compound	space group	method	result
La3SbTe2	Immm	r2SCAN+rVV10	unit cell volume (Z = 2) 410.0 Å³
CoTiGe	P6_3/mmc	MACE-MPA-0 (machine-learned potential)	unit cell volume 81.83 Å³; number of formula units Z 2
MgCoF6	R-3	HSEsol	unit cell volume (hexagonal axes, Z = 3) 303.6 Å³
Ni2CuPt3Nb6	C2/m	r2SCAN+rVV10	unit cell volume (Z = 2) 363.3 Å³
zincblende ZnO	-	PBEsol	unit cell volume (Z = 4) 94.73 Å³
HfS2	I-42d	PBE	unit cell volume (12 atoms) 390.2 Å³; volume per atom 32.51 Å³
Al5Mo	P6_322	PBE	unit cell volume (Z = 2) 185.7 Å³
Ca2Sr2BaO5	C2/m	SevenNet-0 (machine-learned potential)	unit cell volume 342.0 Å³; number of formula units Z 2; volume per atom 17.10 Å³
V6MgO15	Cm	r2SCAN+U	unit cell volume (Z = 2) 516.1 Å³; volume per atom 11.73 Å³
Na2Ti6O13	C2/m	PBEsol	unit cell volume 508.6 Å³; number of formula units Z 2; volume per atom 12.11 Å³
Ru3ReTa4	R-3m	PBE	unit cell volume (hexagonal axes, 24 atoms) 386.6 Å³
In2PdLi	Fm-3m	LDA	unit cell volume (16 atoms) 265.6 Å³
HfZr4C4	P41	r2SCAN	unit cell volume 1041 Å³; number of formula units Z 8; volume per atom 14.46 Å³
Ga4PAs2Bi	Amm2	r2SCAN	unit cell volume (Z = 2) 388.1 Å³
In3AgSb3	I4mm	BEEF-vdW	unit cell volume (14 atoms) 378.5 Å³
cubic Rb2TeBr6	-	rSCAN	unit cell volume (Z = 4) 1274 Å³; volume per atom 35.39 Å³
KInCl3	R-3	SevenNet-l3i5 (machine-learned potential)	unit cell volume (hexagonal axes, Z = 6) 975.1 Å³
Au3In	Pmmn	PET-MAD-S 1.6 (machine-learned potential)	unit cell volume (Z = 2) 149.3 Å³
V2ZrO6Br2	P-3	r2SCAN	unit cell volume 293.0 Å³; number of formula units Z 1
HgMg5Se3Te3	P3m1	PBEsol	unit cell volume (Z = 1) 360.4 Å³
Al4InAsPSb3	P1	PBEsol	unit cell volume 267.9 Å³; number of atoms in the cell 10; volume per atom 26.79 Å³
anhydrite (CaSO4)	Cmcm	PBEsol	unit cell volume (24 atoms) 304.1 Å³
cubic Laves phase Rh2Ho	-	PBEsol	unit cell volume 407.3 Å³; number of formula units Z 8; volume per atom 16.97 Å³
NaH4WNS4	I-4	PET-MAD-S 1.6+D3(BJ) (machine-learned potential)	unit cell volume 401.9 Å³; number of formula units Z 2